RuBaSi (Cmcm, orthorhombic) / r2SCAN+rVV10 / calculated band gap energy Eg of the free-standing monolayer 0.00 eV
GeTe (Pnma, orthorhombic) / hybrid DFT (HSE06) / calculated band gap energy Eg of the free-standing monolayer 1.18 eV
AcSI (R-3m, rhombohedral) / r2SCAN+rVV10 / calculated band gap energy Eg of the free-standing monolayer 3.51 eV / calculated monolayer direct band gap 3.60 eV / calculated energy gap of an isolated layer including spin–orbit effects 3.44 eV
CdCl2 (R-3m) / hybrid DFT (HSE06) / calculated band gap energy Eg of the free-standing monolayer 5.45 eV
TlCuSO5H (P21/m, monoclinic) / r2SCAN+rVV10 / calculated band gap energy Eg of the free-standing monolayer 1.63 eV / calculated energy gap of an isolated layer including spin–orbit effects 1.61 eV
UYSe4 (C2/m, monoclinic) / hybrid DFT (HSE06) / calculated band gap energy Eg of the free-standing monolayer 1.79 eV
LiSrSeBr (R-3m) / hybrid DFT (HSE06) / calculated band gap energy Eg of the free-standing monolayer 4.39 eV
SnNbF7 (P21/m) / hybrid DFT (HSE06) / calculated band gap energy Eg of the free-standing monolayer 4.87 eV
ordered TiBr0.5Cl1.5 (Pmn21, orthorhombic) / hybrid DFT (HSE06) / calculated band gap energy Eg of the free-standing monolayer 2.64 eV
SiTe2 (P21/c, monoclinic) / hybrid DFT (HSE06) / calculated band gap energy Eg of the free-standing monolayer 2.06 eV
C9H16DyNaO9 (P-1) / hybrid DFT (HSE06) (remark: 4f levels left out) / calculated band gap energy Eg of the free-standing monolayer 6.52 eV
ZnH4P2O4 (Pmma, orthorhombic) / r2SCAN+rVV10 / calculated band gap energy Eg of the free-standing monolayer 5.39 eV
In2Ca2S5 (P-3m1, trigonal) / hybrid DFT (HSE06) / calculated band gap energy Eg of the free-standing monolayer 1.91 eV
Sc(SeH)Se (Pmn21) / hybrid DFT (HSE06) / calculated band gap energy Eg of the free-standing monolayer 1.75 eV
UNaCl6 (C2/m, monoclinic) / hybrid DFT (HSE06) / calculated band gap energy Eg of the free-standing monolayer 3.74 eV
CaNp2Cl8 (C2/m) / r2SCAN+rVV10 / calculated band gap energy Eg of the free-standing monolayer 1.86 eV / calculated monolayer direct band gap 1.91 eV / calculated energy gap of an isolated layer including spin–orbit effects 1.70 eV